First-principles data

Task: estimate the r2SCAN+rVV10 result for PdCr2Ta4Se12 in C2/m.
Answer: N_4d(EF) of Pd in states/(eV·Pd atom) 0.076, N_3d(EF) of Cr in states/(eV·Cr atom) 0.35, N_5d(EF) of Ta in states/(eV·Ta atom) 0.67 and N_4p(EF) of Se in states/(eV·Se atom) 0.086

Q: What does r²SCAN give for Ca2PtGa2 in C2/m?
A: The N_3d(EF) of Ca in states/(eV·Ca atom) is 0.35, the N_5d(EF) of Pt in states/(eV·Pt atom) is 0.21, the N_4s(EF) of Ga in states/(eV·Ga atom) is 0.036 and the N_4p(EF) of Ga in states/(eV·Ga atom) is 0.68.

Task: estimate the r²SCAN result for Al₂SbO₆ in P4₂/mnm, #136.
Answer: N_3p(EF) of Al in states/(eV·Al atom) 0.005, N_5s(EF) of Sb in states/(eV·Sb atom) 0.00, N_5p(EF) of Sb in states/(eV·Sb atom) 0.013 and N_2p(EF) of O in states/(eV·O atom) 0.60

Q: What does r²SCAN give for Mo₂Mn₃Si in P6₃/mmc, #194?
A: The N_4d(EF) of Mo in states/(eV·Mo atom) is 0.88, the N_3d(EF) of Mn in states/(eV·Mn atom) is 0.74 and the N_3p(EF) of Si in states/(eV·Si atom) is 0.14.

Q: What does r²SCAN give for Ni₅Pt₆Ge in Immm, #71?
A: The N_3d(EF) of Ni in states/(eV·Ni atom) is 1.33, the N_5d(EF) of Pt in states/(eV·Pt atom) is 0.52, the N_4s(EF) of Ge in states/(eV·Ge atom) is 0.097 and the N_4p(EF) of Ge in states/(eV·Ge atom) is 0.22.

Q: What does r²SCAN give for HfRhGe₂ in Pbam, #55?
A: The N_5d(EF) of Hf in states/(eV·Hf atom) is 0.79, the N_4d(EF) of Rh in states/(eV·Rh atom) is 0.67, the N_4s(EF) of Ge in states/(eV·Ge atom) is 0.049 and the N_4p(EF) of Ge in states/(eV·Ge atom) is 0.23.

Task: estimate the r²SCAN result for Zr₃Ir₂CuZnAl₂ in Amm2, #38.
Answer: N_4d(EF) of Zr in states/(eV·Zr atom) 0.53, N_5d(EF) of Ir in states/(eV·Ir atom) 0.42, N_3d(EF) of Cu in states/(eV·Cu atom) 0.079, N_3d(EF) of Zn in states/(eV·Zn atom) 0.008 and N_3p(EF) of Al in states/(eV·Al atom) 0.32

Task: estimate the r²SCAN result for Mn₃Au₇ in C2/m, #12.
Answer: N_3d(EF) of Mn in states/(eV·Mn atom) 0.32 and N_5d(EF) of Au in states/(eV·Au atom) 0.089